HSE06 hybrid DFT run on diamond (carbon), P-Ge pair (P_C–Ge_C) (remark: shallow levels aren't counted) finished: highest stable charge state = 1 e, most negative thermodynamically stable charge state = 0 e
HSE06 hybrid DFT run on beta-Si3N4 in P63/m, Hf on Si's site (remark: shallow levels aren't counted) finished: highest stable charge state = 0 e
HSE06 hybrid DFT run on diamond-cubic germanium in Fd3̄m, cubic, Sn-N pair (Sn_Ge–N_Ge) (remark: shallow levels aren't counted) finished: highest stable charge state = 1 e, most negative thermodynamically stable charge state = -1 e
HSE06 hybrid DFT run on monoclinic IGZO (InGaZnO₄) in P2/m, monoclinic, Li-Ga pair (Li_Zn–Ga_Zn), ordered alloy (remark: shallow levels aren't counted) finished: highest stable charge state = 1 e, most negative thermodynamically stable charge state = 0 e
HSE06 hybrid DFT run on hexagonal gallium nitride, P-for-N substitution (P_N) (remark: shallow levels aren't counted) finished: highest stable charge state = 1 e, most negative thermodynamically stable charge state = 0 e
HSE06 hybrid DFT run on rutile SnO2 in P42/mnm, Al on Sn's site next to In on Sn's site (remark: Al_Sn–In_Sn(+2) can rearrange into a lower defect; the host may rearrange around Al_Sn–In_Sn(+2); shallow levels aren't counted) finished: highest stable charge state = 2 e
HSE06 hybrid DFT run on sapphire (alumina), N-C pair (N_O–C_Al) (remark: C_Al–N_O(+4) has rearranged away from the named sites; shallow levels aren't counted) finished: highest stable charge state = 4 e
HSE06 hybrid DFT run on alpha-quartz SiO2 in P3221, Zr on Si's site next to interstitial O (remark: shallow levels aren't counted) finished: highest stable charge state = 2 e, most negative thermodynamically stable charge state = -2 e
HSE06 hybrid DFT run on bixbyite In2O3 in Ia-3, Ti on In's site next to a vacancy of In (remark: the host may rearrange around Ti_In–v_In(+2); shallow levels aren't counted) finished: highest stable charge state = 2 e
HSE06 hybrid DFT run on A-lanthanum oxide, vacancy-F pair (V_La–F_O) (remark: the host may rearrange around F_O–v_La(+1); F_O–v_La can rearrange into a lower defect; shallow levels aren't counted) finished: highest stable charge state = 1 e
HSE06 hybrid DFT run on 2H-tungsten diselenide, vacancy-Re pair (V_W–Re_W) (remark: shallow levels aren't counted) finished: highest stable charge state = 0 e, most negative thermodynamically stable charge state = -2 e
HSE06 hybrid DFT run on zircon-type hafnium silicate, N-for-O substitution (N_O) (remark: N_O(+5) may not be converged; the host may rearrange around N_O(+5); shallow levels aren't counted) finished: highest stable charge state = 5 e
HSE06 hybrid DFT run on zincblende gallium arsenide in F4̄3m, cubic, vacancy-Zn pair (V_As–Zn_Ga) (remark: shallow levels aren't counted) finished: highest stable charge state = 2 e
HSE06 hybrid DFT run on h-boron nitride, B vacancy (V_B) (remark: v_B can rearrange into a lower defect; shallow levels aren't counted) finished: highest stable charge state = 0 e
HSE06 hybrid DFT run on rutile (titanium dioxide), vacancy-Nb pair (V_O–Nb_Ti) (remark: sensitive to the host's soft mode; Nb_Ti–v_O(+3) may not be converged; shallow levels aren't counted) finished: highest stable charge state = 3 e
HSE06 hybrid DFT run on zincblende boron arsenide, H-vacancy pair (Hᵢ–V_B) (remark: shallow levels aren't counted) finished: highest stable charge state = 0 e, most negative thermodynamically stable charge state = -2 e